Calculated properties

LaCoO3 (P-1) | DFT-r2SCAN | crystal binding energy relative to isolated atoms 5.99 eV/atom
NiPd5 (Cmmm) | DFT-r2SCAN | crystal binding energy relative to isolated atoms 4.18 eV/atom | density ρ 11.4 g/cm^3